First-principles data

With r²SCAN, we obtain for V3Nb2P2 [C2/m] a partial DOS of Nb 4d states at EF per eV and Nb atom of 0.67, a partial DOS of V 3d states at EF per eV and V atom of 1.19 and a partial DOS of P 3p states at EF per eV and P atom of 0.070.
Calculations on SnIn3O6 [R3] with r²SCAN yield an optical transmission window width above the lowest-energy plasmon of 3.08 eV, a spectral width of the hyperbolic region of 0.00 eV, a CIELAB chroma of 21, a CIE L* of 15, a red–green coordinate a* of 10 and a b* value of -19.
Calculations on FeCaF5 [C2/c] with r2SCAN+U yield a Fe 3d orbital occupancy per atom of 5.5, an iron 3d band centre (filled states only, valence band top at zero) of -5.16 eV, a F 2p orbital occupancy per atom of 5.7 and a fluorine 2p band centre (filled states only, valence band top at zero) of -2.20 eV.
With r²SCAN, we obtain for TaNb3Mo8 [Immm] a reflectance at 450 nm of 60 %, a reflectance at 550 nm of 55 %, a reflectance at 633 nm of 58 % and a reflectance at 650 nm of 59 %.
With r2SCAN+U, we obtain for NpMnPbO5 [P-1] an E_hull of 42 meV atom⁻¹, a D_calc of 7.66 g cm⁻³ and a heat of formation with spin-orbit effects included of -2.440 eV atom⁻¹.
Calculations on interstitial Zn (Zn_i) in Zn3CdO4 [Pmn21] with DD-RSH-CAM (remark: further charges may be stable) yield a (2+/1+) charge transition level above the VBM of 3.02 eV, a (2+/1+) charge transition level below the CBM of 0.09 eV, a (1+/0) charge transition level above the VBM of 3.09 eV and a (1+/0) charge transition level below the CBM of 0.02 eV.
With r²SCAN, we obtain for AuAg2Sr2 [C2/m] a g(EF) of 0.44 per eV per atom.
With r²SCAN, we obtain for AlLaF6 [Fm-3m] a ΔHf of -4.10 eV atom⁻¹.